Calculated properties

Re2C [P63/mmc]
functional: HSE06 hybrid DFT
volume of the conventional unit cell (Z = 2): 68.10 Å³